At the r2SCAN with HSE06 band edges level, a native sulfur interstitial in Ca3SeS2 in No. 164 (in the growth that favours it most) (remark: further charges may be stable) shows a defect formation energy at the valence band maximum (q = +2) of 1.60 eV, a defect formation energy at the valence band maximum (q = +1) of 1.78 eV, a defect formation energy at the valence band maximum (q = 0) of 1.94 eV and a defect formation energy at the valence band maximum (q = -2) of 8.03 eV.

According to r2SCAN meta-GGA, InY2SbO7 in No. 74 (remark: without LO-TO splitting) has a highest-frequency Γ mode without LO–TO splitting of 806 cm⁻¹.